According to r2SCAN+rVV10, ordered Hf₀.₅Zr₀.₅O₂ (P1̄, #2) has a unit-cell volume (12 atoms) of 138.6 Å³.
At the r2SCAN level, Hf₂CuBeAl₂ (C2/m, #12) shows a volume of the unit cell (12 atoms) of 185.3 Å³.